DFT results

When monoclinic VSbO2 in C2/m, No. 12 is calculated with r2SCAN+U, the DOS at the Fermi level (SOC included) is 0.29 per eV per atom. We ran r2SCAN on Sc8As3PTe4 in R-3m and found that its Sc–P nearest-neighbor distance is 2.65 angstrom, its Sc–As nearest-neighbor distance is 2.70 angstrom and its Sc–Te nearest-neighbor distance is 2.98 angstrom. When heazlewoodite-type Ni3Se2 is calculated with r2SCAN+rVV10, the electronic DOS in a window of about ±0.2 eV centered on the Fermi energy is 0.410 states/eV per atom. We ran r2SCAN with HSE06's shift on amorphous Al60B40 oxide (remark: a learned potential made the glass) and found that its calculated Tauc band gap is 6.46 eV and its index of refraction (n) for 633 nm light is 1.605. When orthorhombic ordered ZnSe0.25Te0.75 in Pmm2, No. 25 is calculated with LDA+U, the average electron effective mass is 0.11 m0. When tetragonal SrCrS2 in P4/nmm, No. 129 is calculated with LDA, the electronic DOS in a window of about ±0.2 eV centered on the Fermi energy is 0.448 states/eV per atom, the spin polarisation of the electronic states near the Fermi level is -13.80 % and the highest spin magnetic moment among all atomic sites is 2.641 μ_B. We ran r2SCAN+U on monoclinic BaNi(SO4)2 in C2/m, No. 12 (at 300 K) and found that its constant-volume heat capacity is 2.01 MJ/(m³ K). When monoclinic MnGeOTe in P21/m, No. 11 is calculated with r2SCAN, the average partial charge on manganese by Bader partitioning is 0.96 e, the average partial charge on germanium by Bader partitioning is 1.25 e, the average partial charge on oxygen by Bader partitioning is -1.27 e and the average partial charge on tellurium by Bader partitioning is -0.94 e. When the Si0.125Ge0.875/GaP0.875Sb0.125 interface, strained to Si0.125Ge0.875 (110) is calculated with HSE06+SOC (remark: this method failed a lab check: barrier for electrons), the band offset CBM(GaP0.875Sb0.125) − CBM(Si0.125Ge0.875) is 0.212 eV. When Pt2CoAl3 in P4/mmm (-0.75% uniaxial strain along [110]) is calculated with AM05, the electronic DOS in a window of about ±0.2 eV centered on the Fermi energy is 0.500 states/eV per atom. When trigonal La6Ti3S14 in P3, No. 143 is calculated with r2SCAN shifted to the HSE06 gap, the index of refraction at 589 nm for light polarized perpendicular to the c-axis is 2.53 and the refractive index nc at 589 nm is 2.71. When monoclinic Ba2SrYSe4 in P2/m, No. 10 is calculated with r2SCAN+rVV10, the single-crystal elastic constant C46 is 16.5 GPa.